Computed values

With PBEsol, we obtain for O$_{2}$SSc$_{6}$Zr$_{3}$ (space group C2/m) a compression modulus of 90 GPa.